ScZn₂Se₃F (P6̄m2) | PET-OMat-S (machine-learned potential) | unit cell volume 126.6 Å³ | number of atoms in the cell 7 | volume per atom 18.08 Å³
Na₂Pd₂O₃ (P1̄) | r2SCAN | unit cell volume (14 atoms) 176.8 Å³ | volume per atom 12.63 Å³
YFeSi3 (I4mm) | r2SCAN | unit cell volume 156.5 Å³ | number of formula units Z 2
Sc₄PtAg₃ (P4/mmm) | LDA | unit cell volume 143.8 Å³ | number of formula units Z 1